First-principles data

Formula	Space group	Method	Magnetic moment [μB/formula unit]
C2Hf3N2Sr	R-3m, no. 166	r²SCAN	0.00
F3O3TaZr	R3, no. 146	r²SCAN	0.00